r2SCAN run on Ru4AlGe3 (ruthenium aluminum germanide) (P4/mmm) finished: avg. Bader charge (Ru) = -0.80 e, avg. Bader charge (Al) = 2.05 e, avg. Bader charge (Ge) = 0.39 e